DFT results

Task: estimate the r2SCAN result for CoPdGe2 in Pmc2_1, no. 26.
Answer: unit-cell volume 116.2 Å³ and number of atoms in the cell 8

Task: estimate the r2SCAN result for La4PtIn12 in Im-3m, no. 229.
Answer: cell volume 882.6 Å³, number of formula units Z 2 and volume per atom 25.96 Å³

Q: What does PBEsol give for VSiC2 in P6_3mc, no. 186?
A: The volume of the unit cell (Z = 2) is 86.54 Å³ and the volume per atom is 10.82 Å³.

Q: What does r2SCAN give for SrSc2ZrS6 in P-31m, no. 162?
A: The unit cell volume is 257.8 Å³ and the number of atoms in the cell is 10.

Task: estimate the MACE-MPA-0 (machine-learned potential) result for Cs2ZnSeSO6 in R-3m, no. 166.
Answer: cell volume (hexagonal axes) 1208 Å³, number of atoms in the cell 66 and volume per atom 18.30 Å³

Q: What does PBE give for zinc-blende gallium arsenide in F-43m, no. 216?
A: The unit cell volume is 190.2 Å³ and the number of formula units Z is 4.

Q: What does r²SCAN+rVV10 give for LiIn5O8 in F-43m, no. 216?
A: The unit-cell volume (Z = 4) is 730.2 Å³.

Q: What does PBEsol give for CuGa2AsS2 in I-4m2?
A: The unit cell volume (Z = 2) is 236.6 Å³.

Q: What does LAK give for C14 HfMn2?
A: The cell volume (Z = 4) is 207.2 Å³.

Task: estimate the HSE06 result for CuFeSc2O5 in P-6m2, no. 187.
Answer: cell volume V 107.8 Å³ and number of formula units Z 1

Task: estimate the PBEsol result for La3Sc3P2As3Sb in Cm, no. 8.
Answer: cell volume 589.2 Å³ and number of formula units Z 2

Task: estimate the r²SCAN+SOC result for Cu2ZnPbS2Se2 in Fmm2, no. 42.
Answer: volume of the unit cell (Z = 4) 709.8 Å³

Q: What does PBE+U give for Gd3Pd4As2P2 in Pmmm?
A: The volume of the unit cell is 211.8 Å³ and the number of atoms in the cell is 11.

Q: What does MACE-MPA-0+D3(BJ) (machine-learned potential) give for SnPtS2Se2 in Pm, no. 6?
A: The cell volume V is 261.6 Å³ and the number of atoms in the cell is 12.

Q: What does r2SCAN give for MnScN in P4/mmm, no. 123?
A: The unit cell volume is 187.2 Å³, the number of formula units Z is 5 and the volume per atom is 12.48 Å³.

Q: What does r²SCAN+D4 give for SrZnAl2O5 in C2?
A: The unit cell volume is 216.5 Å³ and the number of formula units Z is 2.